CsCl-type PdMg [#221] by EAM (force field) => cell volume 35.90 Å³, number of formula units Z 1, volume per atom 17.95 Å³
Mg5ZnO6 [P4/mmm] by DFT (r2SCAN) => cell volume 112.4 Å³, number of formula units Z 1
SrYNO [#123] by BLYP => cell volume 66.91 Å³, number of atoms in the cell 4
Zr₁₅N₁₆ [#2] by r²SCAN+rVV10 => cell volume 380.4 Å³, number of formula units Z 1, volume per atom 12.27 Å³
InCrO₂ [#166] by DFT (r2SCAN) => cell volume (hexagonal axes, 12 atoms) 151.9 Å³
HfGe₃O₈ [#12] by DFT-PBEsol => cell volume 245.7 Å³, number of atoms in the cell 24, volume per atom 10.24 Å³
ScSe2 [C2/m] by DFT-PBEsol => cell volume (Z = 4) 277.7 Å³, volume per atom 23.14 Å³
BaCuPb2 [Cmcm] by hybrid DFT (HSE06) => cell volume 478.2 Å³, number of atoms in the cell 16, volume per atom 29.89 Å³
C₅H₁₄N₂O₇Se₂V [#4] by r²SCAN+rVV10 => cell volume (62 atoms) 584.7 Å³
cubic CaZrO3 [Pm-3m] by hybrid DFT (HSE06) => cell volume 69.05 Å³, number of atoms in the cell 5
TaSi [Pnma] by vdW-DF2 => cell volume 129.9 Å³, number of formula units Z 4
Zr₂N₂O [#139] by hybrid DFT (HSE06) => cell volume 176.4 Å³, number of atoms in the cell 10
Ba₃InAlSn₂ [#44] by DFT (r2SCAN) => cell volume 521.2 Å³, number of atoms in the cell 14
SrNiTeO6 [P312] by r²SCAN+U => cell volume 118.8 Å³, number of atoms in the cell 9
AgAuCu₄ [#12] by DFT (r2SCAN) => cell volume (Z = 4) 324.6 Å³
orthorhombic copper germanium selenide by DFT (LDA) => cell volume (Z = 2) 249.0 Å³